{"formula": "RbYS2", "sg": "P63/mmc", "case": "+2.25% biaxial strain in the (10-10) plane", "xc": "HSE06+BSE", "Eb (lowest direct exciton) [eV]": 0.573, "energy of the lowest optically active exciton [eV]": 3.391, "refractive index at 589 nm including excitonic effects": 2.373}
{"formula": "C10H10Cl2CuN2", "sg": "P21/c", "xc": "r²SCAN+rVV10", "nitrogen electric field gradient (Vzz) [×10²¹ V/m²]": -5.57, "nitrogen electric field gradient (EFG) asymmetry parameter": 0.17, "N NQCC (absolute value) [MHz]": 2.75, "N NQR frequency ν_NQR (highest line) [MHz]": 2.18, "copper electric field gradient (Vzz) [×10²¹ V/m²]": -9.68, "copper electric field gradient (EFG) asymmetry parameter": 0.10}
{"formula": "RhV2S4", "sg": "C2/m, no. 12", "xc": "r2SCAN", "distance between the nearest vanadium and sulfur atoms [Å]": 2.35, "distance between the nearest rhodium and sulfur atoms [Å]": 2.40}
{"formula": "C8H8Cl2CoN4", "sg": "I4_122, no. 98", "xc": "r²SCAN+rVV10", "hull distance [meV/atom]": 223, "atomisation energy per atom [eV per atom]": 4.81, "density [g/cm³]": 1.84}
{"formula": "Ni2Ru2Ir5", "sg": "P-1, no. 2", "xc": "r2SCAN", "CIELAB lightness L*": 90, "a*": 1, "b*": 2, "C*ab": 2}
{"formula": "K3AgO2", "sg": "Ibam, no. 72", "xc": "r²SCAN+D3(BJ)", "E_f [eV per atom]": -1.09}
{"formula": "Ru0.5Ge0.5O2", "sg": "P4_2/mnm, no. 136", "case": "random solid solution", "xc": "r2SCAN", "average magnitude of the local Ru spin moment (atomic spheres) [Bohr magnetons]": 0.96}
{"formula": "Sc6Sn2C", "sg": "Fm-3m", "xc": "r2SCAN", "remark": "metallic, and in good metals electrons carry most of the heat", "electronic thermal conductivity LσT at 300 K (Wiedemann–Franz) [W m-1 K-1]": 14, "B/G": 2.20, "longitudinal speed of sound [km s⁻¹]": 5.33, "S-wave velocity VS [km s⁻¹]": 2.84, "average sound speed v_avg [km s⁻¹]": 3.17, "Debye temperature [K]": 344, "κ_min [W m-1 K-1]": 0.81}
{"formula": "Mg2ZnO3", "sg": "Immm, no. 71", "xc": "HSE06", "calculated smallest direct gap [eV]": 5.38}
{"formula": "GdBiO4", "sg": "C2/c, no. 15", "case": "at 600 K", "xc": "r2SCAN", "lattice thermal conductivity κL of an individual 100 nm crystallite along the a axis [W m-1 K-1]": 2.4, "intragranular κ_lat along the b axis (grain size 100 nm) [W m-1 K-1]": 1.6, "lattice contribution to the thermal conductivity along c within one grain of size 100 nm [W m-1 K-1]": 2.2}
{"formula": "CuNiFeF6", "sg": "P4_2nm, no. 102", "case": "at 300 K", "xc": "r²SCAN+U", "ω at 50% κph accumulation [cm^-1]": 75, "ω at 90% κph accumulation [cm^-1]": 199}
{"formula": "Pd5PbGe", "sg": "P4/mmm, no. 123", "xc": "HSE06", "frequency of the lowest Γ-point optical mode (negative values denote imaginary frequencies) [cm^-1]": 79.09}
{"formula": "CrAu6Al2", "sg": "Fmmm", "xc": "r2SCAN", "Al NQCC (absolute value) [MHz]": 1.87, "Al NQR frequency ν_NQR (highest line) [MHz]": 0.504}
{"formula": "CuMgInTe3", "sg": "Cm, no. 8", "xc": "Boltzmann equation in r²SCAN+rVV10", "wave-like tunneling fraction of the lattice thermal conductivity at 300 K from the Boltzmann transport equation with r2SCAN [%]": 0.69, "max-to-min anisotropy ratio of the phonon thermal conductivity at 300 K from r²SCAN BTE calculations": 1.31, "worst-direction phonon thermal conductivity kph at 300 K (Boltzmann transport, r2SCAN) [W m-1 K-1]": 5.50, "r2SCAN+vdW average phonon linewidth-to-frequency ratio at 300 K [%]": 1.4, "lattice thermal conductivity (κxx + κyy + κzz)/3 at 300 K (r2SCAN, BTE) [W m-1 K-1]": 6.19}
{"formula": "Al2Te3", "sg": "Cmc2_1, no. 36", "xc": "r2SCAN", "bulk modulus [GPa]": 24}
{"formula": "Sc3AsOS", "sg": "P2_1/m, no. 11", "xc": "r2SCAN", "product of resistivity and electron mean free path along the least favourable axis [×10⁻¹⁶ Ω m²]": 91.6}
{"formula": "La2AlCrO6", "sg": "C2/m, no. 12", "xc": "r²SCAN+U", "lanthanum electric field gradient (Vzz) [×10²¹ V/m²]": -6.81, "lanthanum electric field gradient (EFG) asymmetry parameter": 0.70, "La NQCC (absolute value) [MHz]": 33.9, "La NQR frequency ν_NQR (highest line) [MHz]": 6.89, "aluminum electric field gradient (Vzz) [×10²¹ V/m²]": 0.09, "aluminum electric field gradient (EFG) asymmetry parameter": 0.80}
{"formula": "Rb2AuI", "sg": "R-3m", "xc": "r²SCAN+rVV10", "valence-band hole effective mass within the ab plane [m₀]": 3.1, "hole eff. mass (c direction) [m₀]": 19}
{"formula": "Mg4Ag2InGaS8", "sg": "Amm2, no. 38", "xc": "HSE06", "mean atomic volume [Å³/atom]": 22.9}
{"formula": "Ni3Cu4", "sg": "C2/m, no. 12", "case": "(1 0 0) facet, 10.8 Å film", "xc": "r2SCAN", "N(E) within ~0.2 eV of EF [states/eV per atom]": 0.743, "spin polarisation near the Fermi level [%]": -50.33, "largest atomic spin magnetic moment [Bohr magnetons]": 0.810}
{"formula": "YPt3B", "sg": "P4mm", "case": "(001) surface, ending in Pt over Y", "xc": "r2SCAN", "workfunction [eV]": 3.88}
{"formula": "Mg3PtZn", "sg": "Pmmn, no. 59", "xc": "r2SCAN", "product of resistivity and electron mean free path along the least favourable axis [×10⁻¹⁶ Ω m²]": 12.3}
{"formula": "PdSnSe", "sg": "P2_13, no. 198", "xc": "HSE06", "calculated band gap with SOC [eV]": 0.00}
{"formula": "Ni1.5Mg0.5V2O7", "sg": "P2_1/c, no. 14", "case": "random solid solution", "xc": "r²SCAN+U", "mean atomic volume [Å³/atom]": 11.4}